DFT results

[HSE06 hybrid DFT] monoclinic VRh (space group P2/m, No. 10), +2% (001) biaxial strain, out-of-plane dimension fixed: lowest zone-center optical phonon frequency (negative if imaginary) = 108.6 cm-1
[SevenNet-l3i5 (machine-learned potential)] tetragonal AuLi4 (space group I4/m, No. 87): lowest zone-center optical phonon frequency (negative if imaginary) = 156.6 cm-1
[r2SCAN meta-GGA] trigonal ordered HgSe0.375Te0.625 (space group P3m1, No. 156): lowest zone-center optical phonon frequency (negative if imaginary) = 11.70 cm-1
[r²SCAN+D3(BJ)] orthorhombic F (space group Fmmm, No. 69), under an applied pressure of 2 GPa: lowest zone-center optical phonon frequency (negative if imaginary) = -81.04 cm-1
[DFT (PBEsol)] hexagonal RbCuSe (space group P6_3/mmc, No. 194): lowest zone-center optical phonon frequency (negative if imaginary) = 47.79 cm-1
[MACE-MPA-0 (machine-learned potential)] tetragonal ZnAu2Al (space group P4/mmm, No. 123): lowest zone-center optical phonon frequency (negative if imaginary) = 18.29 cm-1
[DFT (PBEsol)] monoclinic TaNO (space group C2/m, No. 12), biaxially strained by -2.4% in the (001) plane: lowest zone-center optical phonon frequency (negative if imaginary) = 80.85 cm-1, mean clamped-ion dielectric constant = 7.386, static refractive index n(0) averaged over directions = 2.718
[DFT (PBEsol)] trigonal Cd3HgZn2Te6 (space group P3m1, No. 156), under an applied pressure of 1 GPa: lowest zone-center optical phonon frequency (negative if imaginary) = 16.36 cm-1
[PET-MAD-S 1.6 (machine-learned potential)] tetragonal Zr3ScV4Ge4 (space group I4mm, No. 107): lowest zone-center optical phonon frequency (negative if imaginary) = 105.0 cm-1
[HSE06 hybrid DFT] cubic W2VMo (space group Fm-3m, No. 225): lowest zone-center optical phonon frequency (negative if imaginary) = 172.0 cm-1
[HSE06+D3] rhombohedral ordered Hf0.25Zr0.75Br2 (space group R3m, No. 160): lowest zone-center optical phonon frequency (negative if imaginary) = 96.90 cm-1
[SevenNet-0+D3(BJ) (machine-learned potential)] monoclinic MgSnO3 (space group P2_1/m, No. 11), at the lattice parameters of MgGeO3: lowest zone-center optical phonon frequency (negative if imaginary) = 19.36 cm-1